First-principles data

[r²SCAN+U and HSE06] La2ZnMnO6 (#12): highest polar longitudinal frequency = 698 cm-1
[r2SCAN] BiCuO2 (#12): highest polar longitudinal frequency = 706 cm-1